Calculated properties

At the MACE-MPA-0 (machine-learned potential) level, CrFePt6 in P4/mmm shows a conventional cell volume (Z = 1) of 120.2 Å³. At the r²SCAN+U level, orthorhombic LiGeVO4 in Imma shows a unit cell volume (Z = 4) of 272.4 Å³. At the r²SCAN+rVV10 level, monoclinic Ge3Se2S in P21/m shows a cell volume of 306.5 Å³ and a number of atoms in the cell of 12. According to PBEsol, orthorhombic ordered Cd0.25Mg0.75S in Pmm2 has a unit cell volume (8 atoms) of 184.6 Å³. At the SevenNet-0 (machine-learned potential) level, WNi2 in Cmcm shows a unit cell volume (12 atoms) of 148.9 Å³. According to r²SCAN, trigonal TaAl2CuN4 in P-3m1 has a unit cell volume of 91.04 Å³, a number of atoms in the cell of 8 and a volume per atom of 11.38 Å³. According to SevenNet-0+D3(BJ) (machine-learned potential), rhombohedral AlGaIn2P4 in R3m has a conventional cell volume (hexagonal axes) of 544.7 Å³ and a number of formula units Z of 3. According to r²SCAN, trigonal GaMnInF6 in P312 has a cell volume (9 atoms) of 148.5 Å³. According to BEEF-vdW, tetragonal BaTeSe2 in P4mm has a volume of the unit cell of 131.3 Å³ and a number of formula units Z of 1. At the optB86b-vdW level, KBiSSe in R3m shows a unit cell volume (hexagonal axes, Z = 3) of 342.8 Å³ and a volume per atom of 28.57 Å³. According to LDA, orthorhombic HfO2 in Pca21 has a conventional cell volume of 128.6 Å³ and a number of atoms in the cell of 12. According to r²SCAN, tetragonal Al8Fe4Sm in I4/mmm has a conventional cell volume (Z = 2) of 384.5 Å³.